First-principles data

DFT (r2SCAN) predicts that the V-Al compound VAl₂ (I4₁/amd) has a cohesive energy (E_coh) of 4.20 eV per atom, a density of states at the Fermi level of 0.45 per eV per atom, a γ_bare of 3.18 mJ/(mol K²) and a crystallographic density Dx of 4.04 g/cm³.